First-principles data

[hybrid DFT (HSE06)] CHf₄O [P2/m]: unit cell volume (Z = 1) = 95.27 Å³, volume per atom = 15.88 Å³
[r²SCAN+rVV10] RaSc2O2 [I4/mmm]: conventional cell volume = 247.5 Å³, number of atoms in the cell = 10
[DFT-PBE] Cr₄FeMgO₈ [Imm2]: unit cell volume (Z = 2) = 295.5 Å³
[hybrid DFT (HSE06)] Sc2HfN [Immm]: volume of the conventional unit cell = 145.3 Å³, number of atoms in the cell = 8, volume per atom = 18.17 Å³
[DFT (r2SCAN)] Ag₂HgLaSi [I4mm]: volume of the conventional unit cell = 219.6 Å³, number of formula units Z = 2, volume per atom = 21.96 Å³
[DFT (r2SCAN)] Ba₂NaO₁₂SrTa₂Ti₂ [R3̄m]: conventional cell volume (hexagonal axes, 60 atoms) = 765.6 Å³
[DFT (r2SCAN)] CdInMg [I4₁/amd]: unit-cell volume (Z = 8) = 535.4 Å³
[r²SCAN+U] B₁₂Cu₆O₂₅ [C2]: unit cell volume (Z = 2) = 745.6 Å³
[DFT (LDA)] Fe₃VZr₂ [R3̄m] (remark: doubtful: it relaxed to a cell whose proportions differ from the given one's by over 8%): volume of the unit cell (hexagonal axes) = 243.8 Å³, number of atoms in the cell = 18, volume per atom = 13.54 Å³
[DFT (r2SCAN)] Br₂Fr₂K₂O [I4/mmm]: unit cell volume = 518.0 Å³, number of atoms in the cell = 14
[DFT-PBEsol] AuPd [R3̄m]: volume of the conventional unit cell (hexagonal axes, 6 atoms) = 94.43 Å³
[DFT-PBE] alpha-AlLiO₂: cell volume (hexagonal axes, 12 atoms) = 99.23 Å³, volume per atom = 8.269 Å³
[DFT (r2SCAN)] OZr₃ [R32]: unit cell volume (hexagonal axes) = 863.1 Å³, number of atoms in the cell = 48
[DFT-PBE] InGaPAs [R3m]: unit cell volume (hexagonal axes, 24 atoms) = 602.2 Å³, volume per atom = 25.09 Å³
[r²SCAN+rVV10] C₁₅H₁₀F₂N₂O₅ [Pc]: unit cell volume (Z = 2) = 643.3 Å³, volume per atom = 9.460 Å³
[DFT (r2SCAN)] YbPtSb [F-43m]: conventional cell volume = 283.8 Å³, number of atoms in the cell = 12